Calculated properties

1. Ta$_2$CoAl$_3$ (#166), under 10 GPa pressure: PBEsol+DMFT electronic heat capacity coefficient γ 12.252 mJ/(mol K²)
2. FeTi2Si2 (P4/mbm), +1% biaxial strain in the (100) plane: PBEsol+DMFT electronic heat capacity coefficient γ 17.575 mJ/(mol K²)
3. SrFeN$_2$ (#64): PBEsol+DMFT electronic heat capacity coefficient γ 12.796 mJ/(mol K²)
4. MoAl$_4$ (#87), (110) face, 9.3 Å slab: PBEsol+DMFT electronic heat capacity coefficient γ 9.060 mJ/(mol K²)
5. Y$_2$CoAl$_4$Ge$_2$, (001)-oriented slab, approximately 10 Å thick, indexed in the unit cell of the ordered structure: PBEsol+DMFT electronic heat capacity coefficient γ 20.466 mJ/(mol K²)
6. RuNi$_5$Sn$_2$ (#139): PBEsol+DMFT electronic heat capacity coefficient γ 52.080 mJ/(mol K²)
7. TiNbWAl (#99): PBEsol+DMFT electronic heat capacity coefficient γ 5.864 mJ/(mol K²)
8. NbPt (#221): PBEsol+DMFT electronic heat capacity coefficient γ 8.574 mJ/(mol K²)
9. MnFe$_3$Si$_4$ (#146), +1.6% (0001) biaxial strain, out-of-plane dimension fixed: PBEsol+DMFT electronic heat capacity coefficient γ 31.912 mJ/(mol K²)
10. Pt$_4$AuNi$_5$ (#123): PBEsol+DMFT electronic heat capacity coefficient γ 69.56 mJ/(mol K²)
11. BaRuFeS$_6$ (#187): PBEsol+DMFT electronic heat capacity coefficient γ 6.822 mJ/(mol K²)
12. Ti2SbP (P63/mmc): PBEsol+DMFT electronic heat capacity coefficient γ 4.352 mJ/(mol K²)
13. VPt$_3$ (#221), ε$_{biax}$ = +1% in the (001) plane: PBEsol+DMFT electronic heat capacity coefficient γ 41.64 mJ/(mol K²)
14. Ti2MoNi (P4/mmm), (110) surface, 4.4 Å film: PBEsol+DMFT electronic heat capacity coefficient γ 13.020 mJ/(mol K²)
15. HfNbAg (I4mm): PBEsol+DMFT electronic heat capacity coefficient γ 4.653 mJ/(mol K²)
16. Hf$_4$TiVN$_4$ (#8): PBEsol+DMFT electronic heat capacity coefficient γ 15.43 mJ/(mol K²)
17. LaRuGeN (#129): PBEsol+DMFT electronic heat capacity coefficient γ 3.520 mJ/(mol K²)
18. TiRhCo$_2$ (#139), under 4.5 GPa pressure: PBEsol+DMFT electronic heat capacity coefficient γ 17.152 mJ/(mol K²)
19. Ni$_2$CuAuSe$_8$ (#12): PBEsol+DMFT electronic heat capacity coefficient γ 16.18 mJ/(mol K²)
20. CaRh$_2$B$_2$ (#70), (010) face, 4.6 Å slab: PBEsol+DMFT electronic heat capacity coefficient γ 6.200 mJ/(mol K²)
21. AlPd$_3$ (#221): PBEsol+DMFT electronic heat capacity coefficient γ 6.020 mJ/(mol K²)
22. YLu3Co4C4 (I-42m): PBEsol+DMFT electronic heat capacity coefficient γ 69.34 mJ/(mol K²)
23. Pt$_4$Ni$_3$Ga (#139): PBEsol+DMFT electronic heat capacity coefficient γ 48.560 mJ/(mol K²)
24. Sc3NiZn2 (P4/mmm): PBEsol+DMFT electronic heat capacity coefficient γ 10.854 mJ/(mol K²)
25. Co$_2$Pt, (110)-oriented slab, ≈7-Å-thick layer, film plane {100} in the underlying cubic frame, outermost Co exchanged for Rh: PBEsol+DMFT electronic heat capacity coefficient γ 35.91 mJ/(mol K²)
26. La$_2$Pd$_4$P$_3$ (#119): PBEsol+DMFT (remark: doubtful: differences from other cells or methods may come from unequal k-meshes, smearings or other settings) electronic heat capacity coefficient γ 4.212 mJ/(mol K²)
27. VSn (I4/mmm): PBEsol+DMFT electronic heat capacity coefficient γ 5.156 mJ/(mol K²)
28. NiAgCu$_3$ (#160): PBEsol+DMFT electronic heat capacity coefficient γ 9.725 mJ/(mol K²)
29. Ca$_2$NiPt$_3$ (#166): PBEsol+DMFT electronic heat capacity coefficient γ 15.636 mJ/(mol K²)
30. RhNiZn$_2$ (#139): PBEsol+DMFT electronic heat capacity coefficient γ 4.716 mJ/(mol K²)
31. Ti$_2$MnFe (#221): PBEsol+DMFT electronic heat capacity coefficient γ 12.284 mJ/(mol K²)
32. Ca$_2$CoNi$_2$ (#12): PBEsol+DMFT (remark: not the ground state) electronic heat capacity coefficient γ 34.455 mJ/(mol K²)